Computed values

1. CuMnO<sub>3</sub> (P-1, No. 2): hybrid DFT (HSE06) Heyd–Scuseria–Ernzerhof (HSE06) energy gap E<sub>g</sub> 2.38 eV
2. Sr<sub>2</sub>MnOsO<sub>6</sub> (P4/m, No. 83): hybrid DFT (HSE06) Heyd–Scuseria–Ernzerhof (HSE06) energy gap E<sub>g</sub> 0.00 eV
3. MnRuBr<sub>6</sub> (R3, No. 146): hybrid DFT (HSE06) Heyd–Scuseria–Ernzerhof (HSE06) energy gap E<sub>g</sub> 0.99 eV
4. RbCr<sub>5</sub>Te<sub>6</sub>Se<sub>2</sub> (C2/m, No. 12): hybrid DFT (HSE06) Heyd–Scuseria–Ernzerhof (HSE06) energy gap E<sub>g</sub> 0.24 eV
5. CaCuO2 (P4/mmm): hybrid DFT (HSE06) Heyd–Scuseria–Ernzerhof (HSE06) energy gap E<sub>g</sub> 2.38 eV; vs expt.: band gap 1.5 eV
6. RbCo2F6 (F-43m): hybrid DFT (HSE06) Heyd–Scuseria–Ernzerhof (HSE06) energy gap E<sub>g</sub> 0.62 eV
7. KPdCrF<sub>6</sub> (R-3m, No. 166): hybrid DFT (HSE06) Heyd–Scuseria–Ernzerhof (HSE06) energy gap E<sub>g</sub> 4.12 eV